Computed values

hexagonal scandium nickel arsenide (ScNi₆As₄) [P-6m2] | r2SCAN meta-GGA | imaginary part of the interband dielectric function at 3 eV 13 | imaginary part of the interband dielectric function at 5 eV 10
triclinic CuSi₂₃O₄₈ [P1] | r2SCAN meta-GGA | theoretical VBM–CBM gap 0.78 eV
orthorhombic Mg-Mn-Ga compound Mg₂MnGa₃ [Cmcm] | r2SCAN meta-GGA | largest local moment 3.18 μB | volume magnetization μ0M 0.00 T | absolute value of the spin polarization at EF 0.00 % | lowest energy among non-FM spin configurations, referenced to FM -54 meV per magnetic atom
Ti6AuBi [Pm-3] | r2SCAN meta-GGA | E_f -0.27 eV atom⁻¹
GaAlBi2 [I-42d] | DFT (PBEsol) | incompressibility 42 GPa
trigonal cesium lead cadmium fluoride (Cs₃PbCd₂F₉) [P-3m1] | r2SCAN meta-GGA | energy above hull (E_hull) 1 meV atom⁻¹ | cohesive energy per atom 3.72 eV atom⁻¹ | mass density 5.74 g cm⁻³ | formation energy per atom including spin-orbit coupling -2.696 eV atom⁻¹
orthorhombic calcium manganese oxide (CaMn₂O₃) [Cmmm], lattice parameters set to CaCu₂O₃ values | HSE06 hybrid DFT | theoretical VBM–CBM gap 0.00 eV
LaSmO₃/GaN insulator-semiconductor interface | r2SCAN with hybrid band edges (remark: a learned potential made the glass; 4f levels left out) | VBO (barrier for holes) 0.347 eV
monoclinic barium calcium copper oxide (BaCaCuO₃) [C2/m], at a temperature of 600 K | r2SCAN meta-GGA | phonon frequency below which 50% of the heat is carried for a grain size of 100 nm 74 cm-1 | phonon frequency below which 90% of the heat is carried for a grain size of 100 nm 320 cm-1
orthorhombic Fe-Ni compound Fe₂Ni [Cmcm] | r2SCAN meta-GGA | plasma frequency 6.52 eV | √⟨v_F²⟩ 6.93 ×10⁵ m/s | interconnect figure of merit ρλ 10.0 ×10⁻¹⁶ Ω m² | ωp,min 6.35 eV | largest intraband plasma frequency 6.66 eV | ρλ product along the best axis 9.72 ×10⁻¹⁶ Ω m²
tetragonal barium scandium oxide (Ba₂Sc₂O₅) [P4/mmm] | r2SCAN meta-GGA | high-frequency relative permittivity 4.14 | lattice contribution to the permittivity ε_latt 22.1 | optical refractive index 2.04 | optical birefringence 0.022 | sub-bandgap reflectance 0.116 | electronic polarizability 17.2 Å³ per formula unit
Sr2Pd [I4/mmm] | rMS-RPBEl | E_f -0.32 eV atom⁻¹